With Meep, on r2SCAN, we obtain for Au2PtLu in Pmmn a wire grid polariser extinction ratio (ER) at 365 nm of 28.5 dB and a WGP transmittance T at λ = 365 nm of 66 %.
Calculations on Li3MgCO7P in P21 with r2SCAN meta-GGA yield a convex hull distance ΔE_hull of 52 meV per atom, an atomisation energy per atom of 5.26 eV/atom and a crystal density of 2.54 g/cm3.
Calculations on VN(100) grown on Y2GeO5(10-1) with r2SCAN+rVV10 (remark: this method failed a lab check: work of separation) yield a W_sep of 1.24 J m⁻².
Calculations on a substitutional nitrogen impurity at the carbon site (N_C) in Zn2Ru2LaC in P4/mmm (1 in 4) with r2SCAN meta-GGA yield a substitution energy of -0.58 eV.
Calculations on Th3N4 in I-43d with HSE06 with spin-orbit coupling where it matters, at 300 K yield a conduction-band DOS effective mass from HSE06 of 0.99 m₀.
Calculations on CsAlF4 in P-62m with r2SCAN meta-GGA yield a frequency of the highest phonon mode of 730 cm-1, a maximum ω_LO(Γ) of 730 cm-1, a phonon band centre of 298 cm-1, a Debye temperature Θ_D based on the mean phonon frequency ⟨ω⟩ of 571 K, a largest phonon band gap of 22 cm-1 and a ZPVE of 55.3 meV per atom.
Calculations on Mo2O11P2 in Cm with r2SCAN+U yield a crystal density of 3.53 g/cm3 and a formation energy ΔE_cp relative to the most competing phases of 18 meV per atom.
Calculations on CuAu-I ordered In0.5Ga0.5As in P-4m2 with r2SCAN+rVV10 yield a mean vibrational wavenumber of the In sublattice of 127 cm-1, a mean vibrational wavenumber of the Ga sublattice of 166 cm-1 and a mean vibrational wavenumber of the As sublattice of 180 cm-1.